Simulation summary

Calculations on tetragonal Cs2NpBr5Cl [#107] with r2SCAN+U yield an electrons per atom (filled shells, Cs 5p) of 6.0, a band centre from the valence band top (filled shells, Cs 5p) of -6.62 eV, an electrons per atom (filled shells, Np 6d) of 2.3, an electrons per atom (filled shells, Np 5f) of 3.8, a band centre from the valence band top (filled shells, Np 5f) of -0.74 eV and an electrons per atom (filled shells, Br 4p) of 5.4.